Calculated properties

OsPt₅ in Cmmm was studied in mBEEF, where its volume of the unit cell equals 172.9 Å³, its number of atoms in the cell equals 12 and its volume per atom equals 14.40 Å³.

FrCs₂I₂Br in Cm was studied in r2SCAN meta-GGA, where its volume of the unit cell (24 atoms) equals 1358 Å³.